orthorhombic PtRhRu in Imm2 / r2SCAN meta-GGA / EFG tensor eigenvalue Vzz for Ru -1.11 ×10²¹ V/m² / modulus of the ruthenium nuclear quadrupole coupling e²Qq/h 12.4 MHz / highest pure quadrupole resonance frequency of ruthenium 3.58 MHz / EFG tensor eigenvalue Vzz for Rh -0.55 ×10²¹ V/m²
orthorhombic RuZnCuO4 in Imma / r2SCAN+U / EFG tensor eigenvalue Vzz for Cu -13.4 ×10²¹ V/m² / ηQ(Cu) 0.14 / modulus of the copper nuclear quadrupole coupling e²Qq/h 71.1 MHz / highest pure quadrupole resonance frequency of copper 35.6 MHz / EFG tensor eigenvalue Vzz for Zn -1.62 ×10²¹ V/m² / ηQ(Zn) 0.30
monoclinic SnMgGeO5 in C2/c / r2SCAN meta-GGA / EFG tensor eigenvalue Vzz for Ge -3.87 ×10²¹ V/m² / ηQ(Ge) 0.40 / modulus of the germanium nuclear quadrupole coupling e²Qq/h 18.3 MHz / highest pure quadrupole resonance frequency of germanium 3.02 MHz
monoclinic PtNb2Te6 in C2/m / r2SCAN+rVV10 / EFG tensor eigenvalue Vzz for Nb 3.80 ×10²¹ V/m² / ηQ(Nb) 0.25 / modulus of the niobium nuclear quadrupole coupling e²Qq/h 29.4 MHz / highest pure quadrupole resonance frequency of niobium 4.88 MHz
orthorhombic PbCdK2 in Cmcm / r2SCAN meta-GGA / EFG tensor eigenvalue Vzz for Pb -14.8 ×10²¹ V/m² / ηQ(Pb) 1
Y3MgN in R-3c / r2SCAN meta-GGA / EFG tensor eigenvalue Vzz for Y -12.9 ×10²¹ V/m² / ηQ(Y) 0.05 / EFG tensor eigenvalue Vzz for Mg -0.14 ×10²¹ V/m² / ηQ(Mg) 0.00 / modulus of the magnesium nuclear quadrupole coupling e²Qq/h 0.677 MHz / highest pure quadrupole resonance frequency of magnesium 0.203 MHz
Sc6NiRu2 in Fmmm / r2SCAN meta-GGA / EFG tensor eigenvalue Vzz for Ni 0.14 ×10²¹ V/m² / ηQ(Ni) 0.71 / modulus of the nickel nuclear quadrupole coupling e²Qq/h 0.533 MHz / highest pure quadrupole resonance frequency of nickel 0.288 MHz / EFG tensor eigenvalue Vzz for Ru 3.63 ×10²¹ V/m² / ηQ(Ru) 0.08
hexagonal Rh3LaB2 in P6/mmm / r2SCAN meta-GGA / EFG tensor eigenvalue Vzz for La 34.8 ×10²¹ V/m² / ηQ(La) 0.00 / modulus of the lanthanum nuclear quadrupole coupling e²Qq/h 173 MHz / highest pure quadrupole resonance frequency of lanthanum 37.2 MHz / EFG tensor eigenvalue Vzz for Rh -4.35 ×10²¹ V/m² / ηQ(Rh) 0.29
tetragonal Cu2LiNaCl4 in I-42m / r2SCAN meta-GGA / EFG tensor eigenvalue Vzz for Na 0.094 ×10²¹ V/m² / ηQ(Na) 0.00 / modulus of the sodium nuclear quadrupole coupling e²Qq/h 0.237 MHz / highest pure quadrupole resonance frequency of sodium 0.118 MHz / EFG tensor eigenvalue Vzz for Li -0.049 ×10²¹ V/m² / ηQ(Li) 0.00
Ba2SrThTe7 in Imm2 / r2SCAN+rVV10 / EFG tensor eigenvalue Vzz for Ba 2.75 ×10²¹ V/m² / ηQ(Ba) 0.48 / modulus of the barium nuclear quadrupole coupling e²Qq/h 15.7 MHz / highest pure quadrupole resonance frequency of barium 8.16 MHz / EFG tensor eigenvalue Vzz for Sr 0.89 ×10²¹ V/m² / ηQ(Sr) 0.87
tetragonal AlZn6Ag in P4/mmm / r2SCAN meta-GGA / EFG tensor eigenvalue Vzz for Ag 1.02 ×10²¹ V/m² / ηQ(Ag) 0.00 / EFG tensor eigenvalue Vzz for Al -0.37 ×10²¹ V/m² / ηQ(Al) 0.00 / modulus of the aluminum nuclear quadrupole coupling e²Qq/h 1.30 MHz / highest pure quadrupole resonance frequency of aluminum 0.390 MHz
Sr3AsN in P21/m / r2SCAN+rVV10 / EFG tensor eigenvalue Vzz for As 5.29 ×10²¹ V/m² / ηQ(As) 0.02 / modulus of the arsenic nuclear quadrupole coupling e²Qq/h 39.8 MHz / highest pure quadrupole resonance frequency of arsenic 19.9 MHz / EFG tensor eigenvalue Vzz for N 2.09 ×10²¹ V/m² / ηQ(N) 0.77
tetragonal In4ZnPt in P4/mmm / r2SCAN meta-GGA / EFG tensor eigenvalue Vzz for In 5.54 ×10²¹ V/m² / ηQ(In) 0.90 / modulus of the indium nuclear quadrupole coupling e²Qq/h 103 MHz / highest pure quadrupole resonance frequency of indium 16.1 MHz
monoclinic Au3CaGe2 in C2/m / r2SCAN meta-GGA / EFG tensor eigenvalue Vzz for Ca 1.53 ×10²¹ V/m² / ηQ(Ca) 0.18 / modulus of the calcium nuclear quadrupole coupling e²Qq/h 1.51 MHz / highest pure quadrupole resonance frequency of calcium 0.323 MHz
orthorhombic Sn3NiMg in Cmmm / r2SCAN meta-GGA / EFG tensor eigenvalue Vzz for Mg 0.35 ×10²¹ V/m² / ηQ(Mg) 0.30 / modulus of the magnesium nuclear quadrupole coupling e²Qq/h 1.67 MHz / highest pure quadrupole resonance frequency of magnesium 0.493 MHz / EFG tensor eigenvalue Vzz for Ni -2.13 ×10²¹ V/m² / ηQ(Ni) 0.25
trigonal Ti4Rh2S9 in P-3c1 / r2SCAN meta-GGA / EFG tensor eigenvalue Vzz for Rh -0.20 ×10²¹ V/m² / ηQ(Rh) 0.42
tetragonal AlPdIrTi in I-4m2 / r2SCAN meta-GGA / EFG tensor eigenvalue Vzz for Ti -0.29 ×10²¹ V/m² / ηQ(Ti) 0.00 / modulus of the titanium nuclear quadrupole coupling e²Qq/h 1.71 MHz / highest pure quadrupole resonance frequency of titanium 0.366 MHz / ηQ(Pd) 0.00
hexagonal Al3CoMg3Si2 in P-62m / r2SCAN meta-GGA / EFG tensor eigenvalue Vzz for Mg -0.97 ×10²¹ V/m² / ηQ(Mg) 0.50 / modulus of the magnesium nuclear quadrupole coupling e²Qq/h 4.66 MHz / highest pure quadrupole resonance frequency of magnesium 1.34 MHz / EFG tensor eigenvalue Vzz for Co 5.11 ×10²¹ V/m² / ηQ(Co) 0.00
monoclinic In3Ag2Ca2 in C2/m / r2SCAN meta-GGA / EFG tensor eigenvalue Vzz for Ca -0.81 ×10²¹ V/m² / ηQ(Ca) 0.55 / modulus of the calcium nuclear quadrupole coupling e²Qq/h 0.801 MHz / highest pure quadrupole resonance frequency of calcium 0.166 MHz / EFG tensor eigenvalue Vzz for Ag 5.36 ×10²¹ V/m² / ηQ(Ag) 0.32
YAlGe in P-6m2 / r2SCAN meta-GGA / EFG tensor eigenvalue Vzz for Y 1.16 ×10²¹ V/m² / ηQ(Y) 0.00 / EFG tensor eigenvalue Vzz for Al -0.42 ×10²¹ V/m² / ηQ(Al) 0.00 / modulus of the aluminum nuclear quadrupole coupling e²Qq/h 1.50 MHz / highest pure quadrupole resonance frequency of aluminum 0.449 MHz
Na2AlF5 in Cmcm / r2SCAN meta-GGA / EFG tensor eigenvalue Vzz for Na -0.67 ×10²¹ V/m² / ηQ(Na) 0.41 / modulus of the sodium nuclear quadrupole coupling e²Qq/h 1.69 MHz / highest pure quadrupole resonance frequency of sodium 0.869 MHz / EFG tensor eigenvalue Vzz for Al 2.07 ×10²¹ V/m² / ηQ(Al) 0.14
trigonal SnZn3S2F6 in P-3m1 / r2SCAN meta-GGA / EFG tensor eigenvalue Vzz for Zn -16.6 ×10²¹ V/m² / ηQ(Zn) 0.11 / modulus of the zinc nuclear quadrupole coupling e²Qq/h 48.9 MHz / highest pure quadrupole resonance frequency of zinc 14.6 MHz / EFG tensor eigenvalue Vzz for Sn -0.56 ×10²¹ V/m² / ηQ(Sn) 0.00
FeB-type NiY in Pnma / r2SCAN meta-GGA / EFG tensor eigenvalue Vzz for Y -5.06 ×10²¹ V/m² / ηQ(Y) 0.59 / EFG tensor eigenvalue Vzz for Ni 3.00 ×10²¹ V/m² / ηQ(Ni) 0.58 / modulus of the nickel nuclear quadrupole coupling e²Qq/h 11.7 MHz / highest pure quadrupole resonance frequency of nickel 6.19 MHz
orthorhombic Zn9Pd2Ca3 in Immm / r2SCAN meta-GGA / EFG tensor eigenvalue Vzz for Pd 4.89 ×10²¹ V/m² / ηQ(Pd) 0.36 / modulus of the palladium nuclear quadrupole coupling e²Qq/h 78.0 MHz / highest pure quadrupole resonance frequency of palladium 22.9 MHz